Computed values

## Sr3NiZn2Sb4 [P-1]
r²SCAN results
volume of the unit cell (40 atoms): 1132 Å³
volume per atom: 28.31 Å³

## Ba2LaTaSe6 [R-3]
r2SCAN+D3(BJ)-ATM results
unit cell volume (hexagonal axes, Z = 3): 913.2 Å³
volume per atom: 30.44 Å³

## trigonal AlGaNP [P3m1, #156]
LDA results
volume of the unit cell (4 atoms): 60.85 Å³
volume per atom: 15.21 Å³

## ScZr2Ni [Cmcm]
r²SCAN results
unit-cell volume: 318.2 Å³
number of atoms in the cell: 16